First-principles data

crystal  symmetry  method  remark  result
NiV  Pm-3m, cubic  DFT (LDA)  doubtful  conventional cell volume 22.91 Å³; number of atoms in the cell 2; volume per atom 11.45 Å³
face-centered cubic Pd  -  MEAM (force field)  -  cell volume V (4 atoms) 58.82 Å³
BaCd2P2  P-3m1, trigonal  DFT (PBE)  -  unit cell volume 130.4 Å³; number of atoms in the cell 5
InGaAsSb  P4mm, tetragonal  r2SCAN+SOC  -  volume of the unit cell (4 atoms) 103.9 Å³
Nb5Ge3B  P6_3/mcm, hexagonal  DFT (r2SCAN)  -  volume of the conventional unit cell 276.5 Å³; number of formula units Z 2
β-PdZn  P4/mmm, tetragonal  PET-MAD-S 1.6 (machine-learned potential)  -  unit-cell volume 27.89 Å³; number of formula units Z 1; volume per atom 13.94 Å³
Cu3VS2Te2  Cmm2, orthorhombic  DFT (PBEsol)  -  unit cell volume (16 atoms) 344.9 Å³
Mg8RuIr2  Immm  DFT (r2SCAN)  -  cell volume V 383.7 Å³; number of atoms in the cell 22
CoPtNi6Si8  Pm, monoclinic  PET-OMat-S (machine-learned potential)  -  unit-cell volume (16 atoms) 199.9 Å³; volume per atom 12.49 Å³
BeP3  I-42d, tetragonal  DFT (r2SCAN)  -  unit cell volume 257.8 Å³; number of formula units Z 4
NaCaAt3  P6_3/mmc, hexagonal  DFT (PBEsol)  -  volume of the conventional unit cell 456.2 Å³; number of formula units Z 2
AgAlSnTe4  I-4, tetragonal  DFT (PBEsol)  -  unit cell volume 449.5 Å³; number of atoms in the cell 14
delafossite AgInO2  R-3m  DFT (LDA)  -  unit cell volume (hexagonal axes) 168.9 Å³; number of atoms in the cell 12
BaFeSeO6  P312, trigonal  DFT (PBEsol)  -  volume of the unit cell (9 atoms) 120.3 Å³
Y3Ru2Sn7  Cmmm, orthorhombic  DFT (r2SCAN)  -  volume of the conventional unit cell (24 atoms) 583.0 Å³; volume per atom 24.29 Å³
SnSi3  Pmn2_1, orthorhombic  GFN1-xTB (tight binding)  -  unit cell volume 193.3 Å³; number of formula units Z 2
HfNbO4  P-42_1m, tetragonal  mBEEF  -  unit cell volume 145.1 Å³; number of atoms in the cell 12
Fe2Mn  C2/m, monoclinic  MEAM (force field)  -  conventional cell volume 72.03 Å³; number of atoms in the cell 6
TlBa16Al31O64  P1, triclinic  DFT (r2SCAN)  -  cell volume 1680 Å³; number of atoms in the cell 112
CaNp(PO4)2  C2, monoclinic  r2SCAN+U  -  cell volume V (24 atoms) 306.2 Å³
double perovskite Ba2CdWO6  Fm-3m, cubic  PBE0  -  unit cell volume (Z = 4) 582.4 Å³
LaScNiP2  P6_3mc, hexagonal  DFT (r2SCAN)  -  volume of the unit cell (10 atoms) 190.3 Å³
Li4MnSn2Se7  Cc  r2SCAN+rVV10  -  cell volume 1407 Å³; number of atoms in the cell 56
Pb2CdS3  I4/mmm, tetragonal  SevenNet-0 (machine-learned potential)  -  unit cell volume 305.3 Å³; number of atoms in the cell 12
Hf4S7Se  P3m1, trigonal  PBE+D3(BJ)  -  volume of the unit cell 264.4 Å³; number of formula units Z 1
Ba2LaTaSe6  R-3, rhombohedral  DFT (r2SCAN)  -  unit-cell volume (hexagonal axes, Z = 3) 925.9 Å³
SbGa3N2As2  P3m1, trigonal  DFT (LDA)  -  volume of the unit cell 133.0 Å³; number of formula units Z 1
Mg3GaC  Pm-3m, cubic  WC  -  conventional cell volume 85.44 Å³; number of atoms in the cell 5
KLaTi2O6  I-42m  MACE-MPA-0+D3(BJ) (machine-learned potential)  -  volume of the unit cell 237.1 Å³; number of atoms in the cell 20
GeSnO4  P2_1/c, monoclinic  rigid-ion Morse (force field)  -  unit-cell volume 127.4 Å³; number of formula units Z 2
NiAs-type NbS  P63/mmc  DFT (r2SCAN)  -  unit cell volume (4 atoms) 62.42 Å³; volume per atom 15.61 Å³
Li2PtAl  F-43m, cubic  DFT (PBEsol)  -  unit-cell volume (16 atoms) 215.0 Å³; volume per atom 13.44 Å³